Crystal & Theory & Result \\
\hline
Ti-doped (10^20.52 cm⁻³) MoS$_2$ alloyed with 15% MoSe$_2$ and grown at 1100 °C with an anion share of 0.8 & VASP (PBEsol with hybrid band edges) & base-10 logarithm of the equilibrium solubility in cm⁻³ 19.06 \\
Be-doped (10^19.75 cm⁻³) GaAs alloyed with 17% AlAs and grown at 900 °C with an anion share of 0.7 & VASP (PBEsol with hybrid band edges) & base-10 logarithm of the equilibrium solubility in cm⁻³ 20.41; dopant chemical potential relative to saturation -0.210 eV \\
GaAs alloyed with 40% AlAs, co-doped with 10^19.2 cm⁻³ Be and 10^19.5 cm⁻³ Te and grown at 850 °C with an anion share of 0.7 & VASP (PBEsol) & base-10 logarithm of the equilibrium solubility in cm⁻³ 20.71; dopant chemical potential relative to saturation -0.271 eV \\
ZnTe, doped with 10^16.3 cm⁻³ Li, grown at 1000 °C with anion share 0.7 and 10^0 bar of hydrogen, annealed at 450 °C & HSE (33% exact exchange) defect and phase energies in mass action & base-10 logarithm of the equilibrium solubility in cm⁻³ 20.46; dopant chemical potential relative to saturation -1.20 eV \\